Simulation summary

With DFT-r2SCAN, we obtain for ordered ScMg0.75Zn0.25 (P4/mmm, tetragonal) a shear modulus μ of 31.6 GPa, a modulus of elasticity of 79.9 GPa, a Poisson's ratio of 0.26, a mass density of 3.00 g cm⁻³, a bulk modulus B of 56.1 GPa and a Ranganathan–Ostoja-Starzewski anisotropy index of 4.2.
Calculations on AuSr2As (R-3m, rhombohedral) with r²SCAN+rVV10 yield a bulk/shear modulus ratio of 1.78, a speed of sound (longitudinal) of 3.17 km/s, a transverse sound velocity of 1.80 km/s, an average speed of sound of 2.00 km/s, a T_D of 188 K and a minimum phonon thermal conductivity of 0.38 W/(m K).
Calculations on Al4Pt3La2Si (P-4m2, tetragonal) with DFT-r2SCAN yield an ε′(633 nm) of -2.7 and an ε_2 at 633 nm of 17.
With r²SCAN+U, we obtain for tetrahedral FeLiO2 (T/K = 600) a percentage ratio of third-order to harmonic forces under classical thermal sampling of 28, a percent of heat-carrying phonon scattering due to four-phonon processes of 11 and a percent of lattice heat conduction due to interband phonon tunneling of 4.
With mBEEF, we obtain for a Mn-for-Mg substitution (MnMg) in Au2YMg (P6_3/mmc, hexagonal) (substituted fraction x = 1/8) (remark: doubtful: it includes the strain energy of another functional's geometry) a ΔE_sub of 0.7 eV.
Calculations on AuZnRbTe2 (Cmme, orthorhombic) (-2.4% isotropic strain within the (010) plane) with DFT-PBEsol yield an energy difference ΔE with respect to the unstrained lattice of 3.918 meV per atom and a direction-averaged in-plane stress σ_ip (positive for tension) of -0.807 GPa.
Calculations on WCrMg2O6 (P2_1/c, monoclinic) with r²SCAN+U yield an elastic constant C44 of 80.4 GPa, an elastic constant C55 of 86.9 GPa, an elastic constant C66 of 107 GPa, an elastic constant C15 of -4.8 GPa, an elastic constant C25 of -3.3 GPa and an elastic constant C35 of 0.8 GPa.
With r²SCAN+rVV10, we obtain for Rb3S2H (P2_1/c, monoclinic) a bulk modulus of 14 GPa.
Calculations on a trigonal lanthanum oxide (0001)/tetragonal lithium cyanamide (213) stack with r²SCAN+rVV10 with HSE06 band edges yield a valence-band edge of La2O3 above that of Li2CN2 of -0.798 eV and a conduction-band edge of La2O3 above that of Li2CN2 of -0.442 eV.
With r²SCAN+rVV10, we obtain for Eu8C4N7I9 (P3m1, trigonal) an energy above the convex hull of 4 meV per atom, a cohesive energy of 4.83 eV per atom, a mass density of 5.63 g cm⁻³ and a DFT+SOC formation energy of -1.370 eV per atom.
With r²SCAN+rVV10 with HSE06 band edges, we obtain for Mo vacancy in W2MoSe6 (P-6m2) (in the growth that favours it most) a defect formation energy at mid-gap of 3.29 eV.
With DFT-r2SCAN, we obtain for mu-Nb6Fe7 (R-3m) a heat of formation of 0.0 eV per atom.
With DFT-r2SCAN, we obtain for the (210) surface of ZrRuP (Pnma) (ending in P over Zr) a WF of 4.0 eV.
Calculations on a-As0.13Sb0.32Te0.55 with r²SCAN+rVV10 (remark: a learned potential made the glass; this method failed its lab check; its conductivities tend to be low) yield an Allen–Feldman (AF) thermal conductivity at T = 300 K of 0.161 W/(m K) and a thermal diffusivity D at T = 300 K of 0.136 mm²/s.
Calculations on RuSnFeO6 (P4_2nm, tetragonal) with DFT-r2SCAN yield a heat of formation of -1.5 eV per atom.
With r²SCAN+rVV10, we obtain for GaRbCs2Sb2 (Ibam, orthorhombic) an atomic volume of 42 Å^3/atom.